| Crystal | Symmetry | Case | Method | Remark | Energy relative to the ferromagnetic start [meV per Fe atom] |
|---|---|---|---|---|---|
| Cs2FeBrF6 | I4/mmm | spin polarization neglected | LDA+U | - | 2413 |
| PtPd3Fe4 | I4/mmm | AFM stacking of FM (100) layers | rMS-RPBEl | doubtful: it includes the strain energy of another functional's geometry | 204.2 |